First-principles data

MgCaGeO4 (Pnma, no. 62), neutral germanium monovacancy (V_Ge), Ge-rich regime by r²SCAN => change in net magnetisation 0.0 Bohr magnetons
Ruddlesden–Popper Sn2Ba3O7, neutral tin monovacancy (V_Sn), Sn-rich regime by r²SCAN => change in net magnetisation 0.0 Bohr magnetons
Ca2Si5N8 (Cc, no. 9), neutral silicon monovacancy (V_Si), 4a site (0.36, 0.21, 0.87), Si-rich conditions by r²SCAN => change in net magnetisation 0.0 Bohr magnetons
TiSn9O20 (titanium tin oxide) (C2/m, no. 12), neutral titanium monovacancy (V_Ti), Ti-rich regime by r²SCAN => change in net magnetisation 0.0 Bohr magnetons
SrNi4O8 (strontium nickel oxide) (R-3m, no. 166), neutral nickel monovacancy (V_Ni), Wyckoff position 9d at (0.5, 0, 0.5), in the Ni-rich limit by r2SCAN+U => change in net magnetisation 0.0 Bohr magnetons
SnBeAsP (I212121, no. 24), neutral tin monovacancy (V_Sn), Sn-rich regime by r²SCAN (remark: ends as As on Sn's site beside a vacancy of As) => change in net magnetisation 0.0 Bohr magnetons
CaFe3Ti4O12 (calcium iron titanium oxide) (Im-3, no. 204), neutral oxygen monovacancy (V_O), O-rich regime by r2SCAN+U => change in net magnetisation 0.0 Bohr magnetons
SrMnIrO6 (strontium manganese iridium oxide) (P312, no. 149), neutral manganese monovacancy (V_Mn), Mn-rich regime by r2SCAN+U => change in net magnetisation 1 Bohr magnetons
Cr2F5 (chromium fluoride) (C2/c, no. 15), neutral chromium monovacancy (V_Cr), 4c site (0.25, 0.25, 0), under Cr-rich conditions by r2SCAN+U => change in net magnetisation 6 Bohr magnetons
Ca2V2O7 (calcium vanadium oxide) (P-1, no. 2), neutral calcium monovacancy (v_Ca), Wyckoff position 2i (0.24, 0.84, 0.83), Ca-rich limit by r²SCAN => change in net magnetisation 0.0 Bohr magnetons